Computed values

Task: estimate the r2SCAN+rVV10 result for AuYSe₂ [Pmn2₁] (at 300 K).
Answer: heat-carrier mean free path (median) 3.3 nm, median velocity of the phonons responsible for heat conduction 1.6 km s⁻¹ and median relaxation time of heat-carrying phonons 2.3 ps

Q: What does HSE give for V₄GaTe₄Se₄ [F4̄3m]?
A: The theoretical electronic band gap is 0.68 eV.

Task: estimate the r²SCAN result for a dilute Sb solute in CaPdIn [Pnma] (remark: it replaces In; with a chemical potential of -0.78 eV for the replaced atom).
Answer: E_sol relative to the pure solute element -1.25 eV

Q: What does r2SCAN+rVV10 give for amorphous (Ti₀.₈Zr₀.₂)O₂ (remark: a learned potential made the glass)?
A: The specific heat capacity in the harmonic approximation at 100 K is 0.218 J/g·K, the specific heat capacity in the harmonic approximation at 150 K is 0.358 J/g·K, the specific heat capacity in the harmonic approximation at 200 K is 0.471 J/g·K, the specific heat capacity in the harmonic approximation at 250 K is 0.555 J/g·K, the specific heat capacity in the harmonic approximation at 300 K is 0.617 J/g·K and the specific heat capacity in the harmonic approximation at 400 K is 0.698 J/g·K.

Q: What does r²SCAN give for SnIn₃La₄ [Pmm2]?
A: The ħω_p is 2.25 eV, the root-mean-square Fermi velocity is 3.29 ×10⁵ m/s, the ρ_0 × λ is 33.9 ×10⁻¹⁶ Ω m², the plasma frequency along the direction where it is lowest is 1.53 eV, the largest principal plasma frequency is 3.08 eV and the resistivity–mean free path product along the best axis is 18.4 ×10⁻¹⁶ Ω m².

Q: What does r2SCAN+rVV10 give for V₂Mn₃LiTe₆ [P3̄1m]?
A: The density ρ is 6.16 g/cm³, the energy relative to competing phases is 28 meV/atom, the cohesive energy of the solid is 3.69 eV per atom and the density of states at the Fermi level is 0.55 per eV per atom.

Q: What does r2SCAN+rVV10 with HSE06 band edges give for interstitial H in MgCd3Se4 [P-43m] (in the growth that favours it most)?
A: The formation energy at the VBM for charge state +1 is 0.58 eV and the formation energy at the VBM for charge state -1 is 3.86 eV.

Q: What does r²SCAN give for crystalline RhW on amorphous ZrO2 with 4.5 O/nm² between them (remark: a learned potential made the glass)?
A: The metal work function after separation from the dielectric is 5.657 eV and the unrelaxed work of separation is 3.111 J m-2.

Q: What does r²SCAN give for NiCoZrMg [F4̄3m]?
A: The ħω_p is 3.91 eV, the root-mean-square Fermi velocity is 4.66 ×10⁵ m/s and the ρ_0 × λ is 15.5 ×10⁻¹⁶ Ω m².

Task: estimate the r2SCAN+rVV10 result for NaSc2I6 [P-31c].
Answer: E_f -1.42 eV per atom

Q: What does r²SCAN give for Rh₂Mn₄As₃ [Amm2] (remark: metallic, and in good metals electrons carry most of the heat)?
A: The bulk/shear modulus ratio is 2.43, the compressional wave velocity is 4.69 km s⁻¹, the transverse acoustic velocity is 2.42 km s⁻¹, the Debye sound velocity v_D is 2.71 km s⁻¹, the Debye temperature (Θ_D) is 325 K and the minimum phonon thermal conductivity is 0.86 W/m-K.

Q: What does r²SCAN give for Cu₆Pd₁₂Ge [R3̄]?
A: The Ge 4p PDOS per atom integrated over occupied states is 2.6 and the centroid of the occupied Ge 4p PDOS (E_F = 0) is -4.41 eV.

Q: What does GGA-PBEsol give for Al₂Pt₃La [P6/mmm] (+2.25% shear strain between [0001] and [11-20]) (remark: without LO-TO splitting)?
A: The maximum zone-center phonon frequency (no LO-TO splitting) is 378 cm^-1.

Task: estimate the r2SCAN with HSE06 band edges result for the point defect Sr_Ca in ZnCaSrP₂ [Cmc2₁] (in the growth that favours it most).
Answer: formation energy (E_F = E_g/2) -0.07 eV

Task: estimate the r2SCAN shifted to the HSE06 gap with spin–orbit coupling result for FrK4I5 [Immm].
Answer: static refractive index n(0) 1.72, electronic part of the relative permittivity (ε_el) 2.97, refractive index at 589 nm 1.76, optical birefringence (λ → ∞) 0.005, birefringence Δn at 589 nm 0.006 and V-number 26

Task: estimate the r2SCAN with spin–orbit coupling result for Sn₂AgAs₃ [Cc] (remark: The undoped crystal's own electrons and holes change the coefficient by 10 μV/K or more up to 10¹⁹ per cm³ at 300 K, up to 10²⁰ at 600 K and up to 10²⁰ at 900 K, and the second set's often at heavier doping and lower temperature too. Those values, of which some even have their sign reversed, hang on the overlap, and on giving electrons and holes the same relaxation time. r2SCAN can close a real gap. HSE06 gives these bands a gap of 0.04 eV).
Answer: smallest principal value of intrinsic σ/τ at 300 K 2.2 ×10¹⁸ per Ω m s, smallest principal value of intrinsic σ/τ at 600 K 4.1 ×10¹⁸ per Ω m s and smallest principal value of intrinsic σ/τ at 900 K 6.8 ×10¹⁸ per Ω m s

Task: estimate the r²SCAN result for NbCu₂NdSr₂O₈ [I4/mcm].
Answer: bulk/shear modulus ratio 1.82, compressional wave velocity 6.30 km s⁻¹, transverse acoustic velocity 3.55 km s⁻¹, Debye sound velocity v_D 3.95 km s⁻¹, Debye temperature (Θ_D) 505 K and minimum phonon thermal conductivity 1.4 W/m-K

Task: estimate the r²SCAN result for LiTiO(PO4) [Pnma].
Answer: absolute value of the nuclear quadrupole coupling constant of titanium 26.9 MHz, highest Ti NQR frequency 5.76 MHz, V_zz at the P nucleus 0.50 ×10²¹ V/m² and phosphorus electric field gradient (EFG) asymmetry parameter 0.57

Q: What does r2SCAN+rVV10 give for CoAgTe₄ [C2/m]?
A: The ħω_p is 3.02 eV, the root-mean-square Fermi velocity is 5.42 ×10⁵ m/s, the ρ_0 × λ is 31.3 ×10⁻¹⁶ Ω m², the plasma frequency along the direction where it is lowest is 2.00 eV, the largest principal plasma frequency is 3.47 eV and the resistivity–mean free path product along the best axis is 24.7 ×10⁻¹⁶ Ω m².

Task: estimate the r2SCAN with spin–orbit coupling result for holes in N2H9InP2O8 [Fdd2] (remark: The holes are so heavy that they may hop rather than move in bands, which the calculation assumes).
Answer: S (900 K, doping 1e+18 cm⁻³) 838 μV/K, S (900 K, doping 1e+19 cm⁻³) 640 μV/K, S (900 K, doping 1e+20 cm⁻³) 441 μV/K and S (900 K, doping 1e+21 cm⁻³) 241 μV/K

Q: What does AM05 give for AlTa₂V₃ [P4/mmm]?
A: The DOS within ~0.2 eV of E_F is 0.966 states/eV per atom.

Q: What does r2SCAN+rVV10 with HSE06 band edges give for fluorite CaF₂(110) covered by tetragonal Ga₂AsP(100) [zincblende (110)]?
A: The valence-band edge of the film above that of the substrate is 5.98 eV and the conduction-band edge of the film above that of the substrate is -1.75 eV.

Q: What does r²SCAN give for ZrTiNb4 [P2/m]?
A: The bulk modulus is 137 GPa.

Task: estimate the HSE result for a substitutionally disordered alloy of Gd₁.₅Y₁.₅GaO₆ [Cmc2₁].
Answer: theoretical electronic band gap 5.34 eV

Task: estimate the r2SCANh result for 2H-molybdenum diselenide (on the r2SCAN+rVV10 structure).
Answer: theoretical electronic band gap 1.45 eV
Measurements on it find a band gap of 1.1 eV (2H, bulk, indirect).

Q: What does r2SCAN+D3(BJ) give for SnGa₂I₆ [R3]?
A: The average volume per atom is 40.6 Å³ per atom.

Q: What does r2SCAN with dielectric-dependent hybrid r2SCAN band edges give for the SiO₂/Si(001) interface, rough model (remark: the glass was annealed by switching bonds; doubtful; this method missed its lab check)?
A: The IPE threshold is 4.31 eV.

Q: What does r2SCAN+rVV10 give for Rb3Sr2NpTe6 [C2/m]?
A: The m*_DOS (electrons) is 3.4 m_0, the N_c at 300 K is 1.6e+20 cm⁻³, the energy difference from the first conduction band to the next with the same spin is 0.03 eV, the effective mass of holes is 3.7 m_0, the density-of-states mass m_d* for holes is 7.1 m_0 and the N_v at 300 K is 4.8e+20 cm⁻³.

Task: estimate the Boltzmann equation in r2SCAN, with Ba's mass set to 40.1 result for BaZn₂P₂O₈ [P2₁/c] (temperature: 300, mass of: Ba, mass: 40.1).
Answer: r²SCAN BTE mode-averaged phonon linewidth normalized by frequency at 300 K with mass substitution on one element 4.78 %, wave-like tunneling fraction of the lattice thermal conductivity at 300 K from the Boltzmann transport equation in r2SCAN with the mass of one element altered 32.98 %, four-phonon scattering fraction for heat-carrying modes at 300 K from the Boltzmann transport equation with r2SCAN and an altered atomic mass for one element 33.9 % and mean free path above which phonons carry half of the heat at 300 K (Boltzmann transport equation, r²SCAN, altered mass for one element) 19.8 nm

Q: What does HSE give for ZnV₄C₂As [P6̄m2] (+1.5% uniaxial strain along [11-20])?
A: The average volume per atom is 11.8 Å³ per atom.

Q: What does r²SCAN give for Y₄GeTeS₂ [P2/m]?
A: The elastic constant C11 is 140 GPa, the elastic constant C12 is 42.1 GPa, the elastic constant C13 is 51.9 GPa, the elastic constant C22 is 141 GPa, the elastic constant C23 is 52.9 GPa and the elastic constant C33 is 126 GPa.

Q: What does r²SCAN give for Ga₄Ti₅ [P6₃/mcm]?
A: The average partial charge on titanium by Bader partitioning is 1.08 e and the average partial charge on gallium by Bader partitioning is -1.34 e.